Simulation summary

We ran r2SCAN on MgBe2N2 in P-3m1 and found that its softest optical mode frequency at q = 0 (negative if unstable) is 332.8 cm^-1, its α_V/3 (300 K) is 7.623 10⁻⁶/K, its linear thermal expansion coefficient perpendicular to the c axis at 300 K is 7.431 10⁻⁶/K, its α_c at 300 K is 8.009 10⁻⁶/K, its Grüneisen γ(300 K) is 1.443 and its heat capacity C_p at 300 K is 72.30 J/(mol K). When YbPtSi in Pnma is calculated with r2SCAN, the E above hull is 0.0 meV atom⁻¹, the cohesive energy per atom is 5.28 eV per atom, the N(E_F) is 0.94 per eV per atom, the bare electronic specific heat coefficient γ is 6.66 mJ/(mol K²), the crystallographic density D_x is 12.04 g/cm³ and the formation energy per atom including spin-orbit coupling is -1.176 eV per atom. We ran r²SCAN, harmonic on Zr2Ru5SiB2 in P4/mbm and found that its ratio of upper to lower edge energy of the lowest-energy phonon gap with the r2SCAN meta-GGA (taken as 1 if gapless) is 1.32, its E_ZPE (r2SCAN) is 48.8 meV atom⁻¹ and its lattice vibrational entropy (r2SCAN, T = 298 K) is 245 J/(mol K). We ran r2SCAN on YVO4 in I41/amd and found that its α_V/3 (300 K) is 3.818 10⁻⁶/K, its Grüneisen γ(300 K) is 0.691, its heat capacity C_p at 300 K is 110.76 J/(mol K) and its entropy at 298.15 K is 113.04 J/(mol K). Measurements on YVO4 (I41/amd) find a linear thermal expansion coefficient of 7.3 10⁻⁶/K and a heat capacity of 115 J/(mol K) (zircon, 298 K). We ran PBEsol+DMFT on Hf2Ta3NbC6 in P-3m1 and found that its γ_el is 7.94 mJ/(mol K²). When VWO5 in C2/c is calculated with PBEsol+DMFT, the γ_el is 13.020 mJ/(mol K²). We ran r2SCAN on CaMg2Zn in Cmcm and found that its E above hull is 64 meV atom⁻¹, its cohesive energy per atom is 1.86 eV per atom, its N(E_F) is 0.52 per eV per atom, its bare electronic specific heat coefficient γ is 4.96 mJ/(mol K²) and its crystallographic density D_x is 2.62 g/cm³. We ran r2SCAN on LaNi4In in Cmmm and found that its E above hull is 25 meV atom⁻¹, its cohesive energy per atom is 4.44 eV per atom, its N(E_F) is 0.51 per eV per atom, its bare electronic specific heat coefficient γ is 7.14 mJ/(mol K²) and its crystallographic density D_x is 8.54 g/cm³. When Co3Se4 in C2/m is calculated with PBEsol+DMFT, the γ_el is 25.130 mJ/(mol K²). We ran r2SCAN on CuAl with Au on 3 of 10 Cu sites and Ga on 3 of 10 Al sites (remark: it fails the test of stability) and found that its volume change vs. the unreacted elements is -1.57 %, its formation energy is -0.229 eV/atom and its energy relative to competing phases is 0.067 eV/atom. When YRhIrGe2 in P4/nmm is calculated with r2SCAN, the E above hull is 37 meV atom⁻¹, the cohesive energy per atom is 5.75 eV per atom, the N(E_F) is 0.52 per eV per atom, the bare electronic specific heat coefficient γ is 6.10 mJ/(mol K²), the crystallographic density D_x is 10.01 g/cm³ and the formation energy per atom including spin-orbit coupling is -0.855 eV per atom. When SrCa2Pt7B2 in R-3m is calculated with r2SCAN, the E above hull is 17 meV atom⁻¹, the cohesive energy per atom is 5.72 eV per atom, the N(E_F) is 0.20 per eV per atom, the bare electronic specific heat coefficient γ is 5.5 mJ/(mol K²), the crystallographic density D_x is 12.81 g/cm³ and the formation energy per atom including spin-orbit coupling is -0.851 eV per atom.